Simulation summary

## Hf15Pb6C10 (C2/m), (001) surface
r2SCAN results
adsorption energy of whole H2O in r2SCAN: -0.10 eV

## TbCoGe (Pnma, orthorhombic), (101) face
r2SCAN results
adsorption energy of whole H2O in r2SCAN: -0.89 eV

## Sc2Ta3Ge4 (Pnma, orthorhombic), (010) face
r2SCAN results
adsorption energy of whole H2O in r2SCAN: -1.10 eV